Computed values

FeLa3O6 (Cmc2_1), FM ordering by HSE06 => calculated band gap 4.2 eV
Ta2CuSe6 (C2/m) by r²SCAN+rVV10 => orbital-resolved DOS at E_F for Cu 3d (eV⁻¹ per Cu atom) 0.51, orbital-resolved DOS at E_F for Ta 5d (eV⁻¹ per Ta atom) 0.48, orbital-resolved DOS at E_F for Se 4p (eV⁻¹ per Se atom) 0.39
Y2CS (P6_3/mmc) by r2SCAN => directionally averaged hole effective mass (harmonic mean) 0.394 m_0
Sc3AuZn3Si2 (P-62m) by HSE06 => density of states within about 0.2 eV of the Fermi energy 0.175 states/eV per atom